GGA-PBE predicts that L12 PtNi₃ in Pm-3m has a total magnetic moment of 2.39 μB/formula unit.
GGA-PBE predicts that MnCo₃P₂ in Pmn2₁ has a M_tot of 4.0 μB per formula unit.
r²SCAN gives AuInSnTe₄ in I-4 a magnetic moment per formula unit of 0.00 μB.
GGA-PBE predicts that AuZn in P2₁3 has a magnetic moment of 0.00 μB/formula unit.
r2SCAN0 gives AgCuCr₂O₄ in C2/m (remark: another spin order may be lower) a total magnetic moment of 6.0 μB/formula unit.
GGA-PBEsol predicts that Sc₂V₃Ru in R-3m has a total spin moment per formula unit of 0.00 μB.
PBEsol+SOC gives WCo₁₂ in Im-3 (remark: another spin order may be lower) a magnetic moment per formula unit of 16.37 μB.
r2SCAN+rVV10 gives BaMgPb₁₁ in C2/m a magnetic moment of 0.00 μB per formula unit.
r²SCAN predicts that Cs₂Nb₂O₃N₂ in C2/m has a M_tot of 0.00 μB per formula unit.
r²SCAN gives BaOsO₃ in Pm-3m a net magnetisation per formula unit of 0.00 Bohr magnetons.
r2SCAN+rVV10 gives Cu₅Sn₂Te₇ in C2 a magnetic moment of 0.00 μB/formula unit.
r²SCAN predicts that HgAl2O4 in P212121 has a magnetic moment of 0.00 μB per formula unit.
GGA-PBEsol predicts that NiAs-type CrAs in P6₃/mmc (remark: other calculations of this phase find no net moment) has a M_tot of 2.25 μB per formula unit.
r²SCAN predicts that Li₃Mn₂Sn₂ in P4mm has a total magnetic moment of 0.00 μB/formula unit.
r²SCAN gives YAgAs in P4/nmm a magnetic moment of 0.00 μB per formula unit.
GGA-PBE gives CrIr₃ in Pm-3m a net magnetisation per formula unit of 1.24 Bohr magnetons.